Calculations on RuIr2Co (C2/m) with MACE-MPA-0 (machine-learned potential) yield a unit-cell volume of 108.8 Å³ and a number of atoms in the cell of 8. Calculations on LiYTiO4 (Pbcm) with DFT (r2SCAN) yield a conventional cell volume of 318.6 Å³ and a number of atoms in the cell of 28. Calculations on B2 rhodium aluminide with optB88-vdW yield a unit cell volume (Z = 1) of 27.17 Å³. Calculations on LuNbS4 (No. 15) with SevenNet-l3i5 (machine-learned potential) yield a volume of the unit cell of 509.8 Å³ and a number of formula units Z of 4.